DFT results

[r2SCAN] Co3InN (space group Pm-3m), (110) surface, ending in half a plane of Co over CoInN: work function Φ = 4.44 eV
[r2SCAN] V5Mo2 (space group C2/m), (100) surface, ending in half a plane of V over Mo, V and V: work function Φ = 4.04 eV
[r2SCAN] (001)-oriented tetragonal Y₂RuZn surface (space group P4/mmm), outermost layer Y, subsurface Ru: work function Φ = 3.05 eV
[r2SCAN] (001)-oriented NaCl-type GaTe surface, film thickness 11.6 Å: work function Φ = 4.55 eV